Calculated properties

## tetragonal Hg2SnSiP4 (space group I-4, tetragonal)
r2SCAN meta-GGA results
second-order elastic constant C16: 0.9 GPa

## triclinic SrGeO3 (space group P-1, triclinic)
r2SCAN meta-GGA results
second-order elastic constant C45: 2.0 GPa
second-order elastic constant C46: -1.3 GPa
second-order elastic constant C56: 10.3 GPa

## hexagonal Sc6AgTe2 (space group P-62m, hexagonal)
r2SCAN meta-GGA results
second-order elastic constant C11: 133 GPa
second-order elastic constant C12: 59.0 GPa
second-order elastic constant C13: 47.3 GPa
second-order elastic constant C33: 108 GPa
second-order elastic constant C44: 53.6 GPa

## Sn6PTe3S2 (space group C2/m)
r2SCAN+rVV10 results
second-order elastic constant C44: 40.4 GPa
second-order elastic constant C55: 42.0 GPa
second-order elastic constant C66: 25.4 GPa
second-order elastic constant C15: -18.0 GPa
second-order elastic constant C25: 16.7 GPa
second-order elastic constant C35: -1.1 GPa

## triclinic C12H11CdCl2N5O3 (space group P-1, triclinic)
r2SCAN+rVV10 results
second-order elastic constant C24: -1.1 GPa
second-order elastic constant C25: -2.7 GPa
second-order elastic constant C26: 3.8 GPa
second-order elastic constant C34: -6.4 GPa
second-order elastic constant C35: -13.8 GPa
second-order elastic constant C36: 4.8 GPa

## rhombohedral Y4MgRu2Cu (space group R-3m, rhombohedral)
r2SCAN meta-GGA results
second-order elastic constant C11: 126 GPa
second-order elastic constant C12: 66.7 GPa
second-order elastic constant C13: 67.0 GPa
second-order elastic constant C33: 124 GPa
second-order elastic constant C44: 32.2 GPa
second-order elastic constant C14: 1.4 GPa

## NbNiB3 (space group Cmcm)
r2SCAN meta-GGA results
second-order elastic constant C44: 80.3 GPa

## trigonal SrMgPt2Al2 (space group P-3m1, trigonal)
r2SCAN meta-GGA results
second-order elastic constant C11: 167 GPa
second-order elastic constant C12: 70.3 GPa
second-order elastic constant C13: 43.8 GPa
second-order elastic constant C33: 98.6 GPa
second-order elastic constant C44: 25.4 GPa
second-order elastic constant C14: 1.9 GPa

## monoclinic Ag4GaAl8 (space group Pm, monoclinic)
r2SCAN meta-GGA results
second-order elastic constant C66: 28.8 GPa
second-order elastic constant C35: 10.0 GPa

## monoclinic Ca2CuGe2 (space group C2/m, monoclinic)
r2SCAN meta-GGA results
second-order elastic constant C11: 111 GPa
second-order elastic constant C12: 34.4 GPa
second-order elastic constant C13: 29.8 GPa
second-order elastic constant C22: 131 GPa
second-order elastic constant C23: 34.1 GPa
second-order elastic constant C33: 117 GPa

## tetragonal Rb3MnH5 (space group I4/mcm, tetragonal)
r2SCAN meta-GGA results
second-order elastic constant C11: 24.2 GPa
second-order elastic constant C12: 7.3 GPa
second-order elastic constant C13: 10.0 GPa
second-order elastic constant C33: 29.6 GPa
second-order elastic constant C44: 12.0 GPa
second-order elastic constant C66: 10.1 GPa

## triclinic SrCaV(PO4)2 (space group P-1, triclinic)
r2SCAN+U results
second-order elastic constant C11: 144 GPa
second-order elastic constant C12: 50.7 GPa
second-order elastic constant C13: 63.0 GPa
second-order elastic constant C22: 130 GPa
second-order elastic constant C23: 51.3 GPa
second-order elastic constant C33: 140 GPa